Simulation summary

Within r²SCAN, HfAg3Zn12 [P4/mmm] is found to have a states at the Fermi level per eV per atom of its element (Hf 5d) of 0.87, a states at the Fermi level per eV per atom of its element (Ag 4d) of 0.033 and a states at the Fermi level per eV per atom of its element (Zn 3d) of 0.006.

Within r²SCAN, RhRuNbO₆ [P-31c, #163] is found to have a states at the Fermi level per eV per atom of its element (Rh 4d) of 0.31, a states at the Fermi level per eV per atom of its element (Ru 4d) of 1.48, a states at the Fermi level per eV per atom of its element (Nb 4d) of 0.16 and a states at the Fermi level per eV per atom of its element (O 2p) of 0.11.

Within r²SCAN, USiSe [I4/mmm, #139] is found to have a states at the Fermi level per eV per atom of its element (U 6d) of 0.13, a states at the Fermi level per eV per atom of its element (U 5f) of 1.64, a states at the Fermi level per eV per atom of its element (Si 3p) of 0.20 and a states at the Fermi level per eV per atom of its element (Se 4p) of 0.090.

SrCa₄La [P4/mmm, #123] was studied in r²SCAN, where its states at the Fermi level per eV per atom of its element (Sr 4d) equals 0.82, its states at the Fermi level per eV per atom of its element (Ca 3d) equals 0.55, its states at the Fermi level per eV per atom of its element (La 5d) equals 1.07 and its states at the Fermi level per eV per atom of its element (La 4f) equals 0.13.

La₂Ag₃ZnGa₄ [P-4m2, #115] was studied in r²SCAN, where its states at the Fermi level per eV per atom of its element (La 5d) equals 0.91, its states at the Fermi level per eV per atom of its element (La 4f) equals 0.093, its states at the Fermi level per eV per atom of its element (Ag 4d) equals 0.083, its states at the Fermi level per eV per atom of its element (Zn 3d) equals 0.012, its states at the Fermi level per eV per atom of its element (Ga 4s) equals 0.038 and its states at the Fermi level per eV per atom of its element (Ga 4p) equals 0.47.

Within r²SCAN, BaPtCu₂ [R3m, #160] is found to have a states at the Fermi level per eV per atom of its element (Ba 5d) of 0.52, a states at the Fermi level per eV per atom of its element (Pt 5d) of 0.30 and a states at the Fermi level per eV per atom of its element (Cu 3d) of 0.15.

Within r²SCAN, Ca2MgZn16 [R3m] is found to have a states at the Fermi level per eV per atom of its element (Ca 3d) of 0.66 and a states at the Fermi level per eV per atom of its element (Zn 3d) of 0.008.

Within r²SCAN, HfZnGa [P-6m2, #187] is found to have a states at the Fermi level per eV per atom of its element (Hf 5d) of 0.73, a states at the Fermi level per eV per atom of its element (Zn 3d) of 0.018, a states at the Fermi level per eV per atom of its element (Ga 4s) of 0.011 and a states at the Fermi level per eV per atom of its element (Ga 4p) of 0.12.

Within r²SCAN, Ti₂Ir₂In [P4/mbm, #127] is found to have a states at the Fermi level per eV per atom of its element (Ti 3d) of 0.90, a states at the Fermi level per eV per atom of its element (Ir 5d) of 0.30, a states at the Fermi level per eV per atom of its element (In 5s) of 0.041 and a states at the Fermi level per eV per atom of its element (In 5p) of 0.48.

Ir₅Zn₂GaB₂ [P4/mbm, #127] was studied in r²SCAN, where its states at the Fermi level per eV per atom of its element (Ir 5d) equals 0.26, its states at the Fermi level per eV per atom of its element (Zn 3d) equals 0.009, its states at the Fermi level per eV per atom of its element (Ga 4s) equals 0.011, its states at the Fermi level per eV per atom of its element (Ga 4p) equals 0.17 and its states at the Fermi level per eV per atom of its element (B 2p) equals 0.13.

Within r²SCAN, Ce₂Pt₂In [P4/mbm, #127] is found to have a states at the Fermi level per eV per atom of its element (Ce 5d) of 0.60, a states at the Fermi level per eV per atom of its element (Ce 4f) of 1.88, a states at the Fermi level per eV per atom of its element (Pt 5d) of 0.16, a states at the Fermi level per eV per atom of its element (In 5s) of 0.052 and a states at the Fermi level per eV per atom of its element (In 5p) of 0.57.

ZrTaS₄ [C2/m, #12] was studied in r2SCAN+rVV10, where its states at the Fermi level per eV per atom of its element (Zr 4d) equals 0.52, its states at the Fermi level per eV per atom of its element (Ta 5d) equals 0.94 and its states at the Fermi level per eV per atom of its element (S 3p) equals 0.13.

Within r²SCAN, Zr₃TiCu₂ [P4mm, #99] is found to have a states at the Fermi level per eV per atom of its element (Zr 4d) of 0.53, a states at the Fermi level per eV per atom of its element (Ti 3d) of 0.65 and a states at the Fermi level per eV per atom of its element (Cu 3d) of 0.074.

CaPd₈Pt₄ [I4/mmm, #139] was studied in r²SCAN, where its states at the Fermi level per eV per atom of its element (Ca 3d) equals 0.096, its states at the Fermi level per eV per atom of its element (Pd 4d) equals 1.05 and its states at the Fermi level per eV per atom of its element (Pt 5d) equals 1.19.

CrMnAs₂ [Pmma, #51] was studied in r²SCAN, where its states at the Fermi level per eV per atom of its element (Cr 3d) equals 0.33, its states at the Fermi level per eV per atom of its element (Mn 3d) equals 0.39, its states at the Fermi level per eV per atom of its element (As 4s) equals 0.039 and its states at the Fermi level per eV per atom of its element (As 4p) equals 0.27.

Within r²SCAN, PdPtAgAl [P4mm] is found to have a states at the Fermi level per eV per atom of its element (Pd 4d) of 0.17, a states at the Fermi level per eV per atom of its element (Pt 5d) of 0.19, a states at the Fermi level per eV per atom of its element (Ag 4d) of 0.052 and a states at the Fermi level per eV per atom of its element (Al 3p) of 0.28.